Calculated properties

| Compound | Symmetry | Case | Theory | Photodiode bandwidth [GHz] | Quantum efficiency at 355 nm [%] | Bandwidth-efficiency product [GHz] | Saturation current density [A/cm²] |
|---|---|---|---|---|---|---|---|
| CdSn2O5 | Cmcm | wavelength: 355, thickness: 2000, diameter: 50, bias: 3, gap: HSE06, bands: semilocal | a photodiode's simulation (drift-diffusion, with HSE06's gap and AMSET on r2SCAN's bands) | 7.83 | 100 | 7.83 | 468.1 |